First-principles data

PaPb3 (Pm-3m)
functional: r²SCAN
cell volume (4 atoms): 112.4 Å³
volume per atom: 28.11 Å³

MnCoSn (Cmcm)
functional: r²SCAN
cell volume (Z = 4): 184.7 Å³

USi3 (uranium trisilicide) (Pm-3m)
functional: GGA-PBEsol
cell volume (4 atoms): 63.21 Å³

RuFeIrSi (F-43m)
functional: r²SCAN
cell volume (Z = 4): 206.5 Å³

MgAu2SnSSe3 (Cm)
functional: GGA-PBEsol
cell volume: 404.9 Å³
number of atoms in the cell: 16
volume per atom: 25.30 Å³

LiZnGe (P-6m2)
functional: GGA-PBE
cell volume (9 atoms): 149.6 Å³

Sr2Li2HfSe5 (C2/m)
functional: HSE
cell volume: 489.9 Å³
number of atoms in the cell: 20

MgIn2ZnF6 (Fm-3m)
functional: r²SCAN
cell volume (40 atoms): 548.9 Å³